DFT results

formula  space group  case  theory  result  observed
Al₂₃Ni₆Y₄  C2/m, monoclinic  -  DFT-r2SCAN  E_hull 4 meV per atom; atomisation energy per atom 4.39 eV atom⁻¹; N(E_F) 0.25 per eV per atom; unrenormalised electronic heat capacity coefficient 19.5 mJ/(mol K²); density 4.12 g/cm^3  -
NiKCs₂Br₆  P-3m1, trigonal  -  r2SCAN+U+rVV10  E_hull 107 meV per atom; N(E_F) 0.22 per eV per atom; unrenormalised electronic heat capacity coefficient 5.2 mJ/(mol K²); density 3.83 g/cm^3  -
Al₂CrV₃C₂  P3m1, trigonal  (11-20) face, 4.3 Å thin film  PBEsol+DMFT  Sommerfeld coefficient 13.432 mJ/(mol K²)  -
Cu₃GeCl₂F₆  C2/m, monoclinic  -  r2SCAN+U  E_hull 67 meV per atom; N(E_F) 0.20 per eV per atom; unrenormalised electronic heat capacity coefficient 5.6 mJ/(mol K²); density 4.44 g/cm^3  -
CuRhNiBa  R3m, rhombohedral  -  DFT-r2SCAN  E_hull 13 meV per atom; atomisation energy per atom 4.11 eV atom⁻¹; N(E_F) 0.44 per eV per atom; unrenormalised electronic heat capacity coefficient 4.16 mJ/(mol K²); density 7.19 g/cm^3  -
Y2CuIr  P4/mmm  -  PET-OMAD-S (machine-learned potential)  isotropically averaged linear thermal expansion coefficient (TEC) at 300 K 11.56 ppm/K; mean Gruneisen parameter ⟨γ⟩ (300 K) 1.747; C_p(300 K) 98.52 J/(mol K); entropy at 298.15 K 163.40 J/(mol K)  -
V₂C  P-3m1, trigonal  -  r2SCAN, harmonic, at constant volume  harmonic vibrational heat capacity at 298 K calculated with r2SCAN 54.0 J/(mol K)  V2C (phase not stated): heat capacity = 55.9 J/(mol K) (298 K)
CuNiZr₄P₂  Pm, monoclinic  -  DFT-r2SCAN  E_hull 4 meV per atom; atomisation energy per atom 5.77 eV atom⁻¹; N(E_F) 0.65 per eV per atom; unrenormalised electronic heat capacity coefficient 12.32 mJ/(mol K²); density 6.74 g/cm^3  -
GaRuSr₂  R3m, rhombohedral  -1.5% (0001) biaxial strain  PBEsol+DMFT  Sommerfeld coefficient 11.564 mJ/(mol K²)  -
Nb₈Ge  Fmmm, orthorhombic  -  DFT-r2SCAN  E_hull 95 meV per atom; atomisation energy per atom 6.22 eV atom⁻¹; N(E_F) 0.83 per eV per atom; unrenormalised electronic heat capacity coefficient 17.55 mJ/(mol K²); density 8.51 g/cm^3  -
ZrGe2  Fddd  -  DFT-r2SCAN  E_hull 90 meV per atom; atomisation energy per atom 5.02 eV atom⁻¹; N(E_F) 0.33 per eV per atom; unrenormalised electronic heat capacity coefficient 2.31 mJ/(mol K²); density 7.24 g/cm^3  -
BeHgTe₂  Cm, monoclinic  -  r2SCAN+rVV10  heat capacity C_v at 50 K 42.8 J/(mol K); heat capacity C_v at 100 K 65.6 J/(mol K); heat capacity C_v at 200 K 84.0 J/(mol K); heat capacity C_v at 298 K 91.2 J/(mol K); heat capacity C_v at 600 K 97.6 J/(mol K); heat capacity C_v at 1000 K 98.8 J/(mol K)  -